First-principles data

Nb2Ru5ZnB2 (P4/mbm) / r2SCAN meta-GGA / principal component of the electric field gradient at the niobium site 2.78 ×10²¹ V/m² / ηQ(Nb) 0.49 / absolute value of the nuclear quadrupole coupling constant of niobium 21.5 MHz / highest Nb NQR frequency 3.52 MHz / principal component of the electric field gradient at the zinc site 0.44 ×10²¹ V/m² / ηQ(Zn) 0.00
Sr2Ni15Cu2 (R-3m) / r2SCAN meta-GGA / principal component of the electric field gradient at the strontium site 3.90 ×10²¹ V/m² / ηQ(Sr) 0.00 / absolute value of the nuclear quadrupole coupling constant of strontium 28.8 MHz / highest Sr NQR frequency 4.80 MHz / principal component of the electric field gradient at the copper site 2.37 ×10²¹ V/m² / ηQ(Cu) 0.00
CdH2O8S2 (P21/c) / r2SCAN+rVV10 / principal component of the electric field gradient at the cadmium site 3.40 ×10²¹ V/m² / ηQ(Cd) 0.65
CGa2OSc6 (P4/mmm) / r2SCAN meta-GGA / principal component of the electric field gradient at the oxygen site -0.34 ×10²¹ V/m² / ηQ(O) 0.00 / absolute value of the nuclear quadrupole coupling constant of oxygen 0.211 MHz / highest O NQR frequency 0.063 MHz
intermetallic Zr8Co2Rh (C2/m) / r2SCAN meta-GGA / principal component of the electric field gradient at the cobalt site 5.41 ×10²¹ V/m² / ηQ(Co) 0.60 / absolute value of the nuclear quadrupole coupling constant of cobalt 55.0 MHz / highest Co NQR frequency 11.3 MHz / principal component of the electric field gradient at the rhodium site -3.96 ×10²¹ V/m² / ηQ(Rh) 0.13
rubidium silver mercury fluoride (RbAg2Hg2F7) (Immm) / r2SCAN meta-GGA / principal component of the electric field gradient at the rubidium site 3.53 ×10²¹ V/m² / ηQ(Rb) 0.45 / absolute value of the nuclear quadrupole coupling constant of rubidium 11.4 MHz / highest Rb NQR frequency 5.88 MHz / principal component of the electric field gradient at the silver site 2.46 ×10²¹ V/m² / ηQ(Ag) 0.59
yttrium copper selenide (YCuSe2) (Pnma) / r2SCAN meta-GGA / principal component of the electric field gradient at the yttrium site -0.70 ×10²¹ V/m² / ηQ(Y) 0.60 / principal component of the electric field gradient at the copper site -2.56 ×10²¹ V/m² / ηQ(Cu) 0.05 / absolute value of the nuclear quadrupole coupling constant of copper 13.6 MHz / highest Cu NQR frequency 6.82 MHz
barium chromium selenide (BaCrSe3) (C2221) / r2SCAN+rVV10 / principal component of the electric field gradient at the barium site -8.28 ×10²¹ V/m² / ηQ(Ba) 0.53 / absolute value of the nuclear quadrupole coupling constant of barium 47.3 MHz / highest Ba NQR frequency 24.7 MHz / principal component of the electric field gradient at the chromium site 2.17 ×10²¹ V/m² / ηQ(Cr) 0.56
Zr2CdIn (Cmmm) / r2SCAN meta-GGA / principal component of the electric field gradient at the indium site -14.0 ×10²¹ V/m² / ηQ(In) 0.21 / absolute value of the nuclear quadrupole coupling constant of indium 261 MHz / highest In NQR frequency 43.3 MHz